DFT results

r2SCAN+rVV10 gives PtSeS [P3m1] a calculated density of 8.55 g cm⁻³ and an energy of cohesion of 4.40 eV atom⁻¹.

DFT-r2SCAN gives cubic SnPtTa6 [Pm-3, No. 200] a calculated density of 16.25 g cm⁻³, an E_compound − E_competing phases of 52 meV/atom, an energy of cohesion of 7.30 eV atom⁻¹ and an electronic DOS g(EF) of 1.26 per eV per atom.

r2SCAN+rVV10 gives orthorhombic MnN2H6S [Imm2, No. 44] a calculated density of 1.95 g cm⁻³, an E_compound − E_competing phases of 2 meV/atom and an energy of cohesion of 3.52 eV atom⁻¹.

r2SCAN+rVV10 gives monoclinic AlS2CN [C2/m, No. 12] a calculated density of 2.00 g cm⁻³ and an energy of cohesion of 4.95 eV atom⁻¹.

DFT-PBEsol predicts that ScAg2 [I4/mmm] has a C13 of 74.58 GPa, a C33 of 185.3 GPa, a C44 of 55.55 GPa and a polycrystalline Poisson's ratio ν (Hill average) of 0.324.

DFT-r2SCAN gives Co15Ni8B6 [Fm-3m] a formation energy of -0.13 eV atom⁻¹.

DFT-r2SCAN predicts that Cs3GaF6 [Fm-3m] has a total magnetic moment per atom of 0.00 Bohr magnetons per atom.

PBE+D3(BJ) predicts that trigonal magnesium antimonide (remark: doubtful: the gap is so narrow that the bands may be crossed or inverted) has a calculated energy gap of 0.06 eV. Experiment gives it a band gap of 0.82 eV (0 K).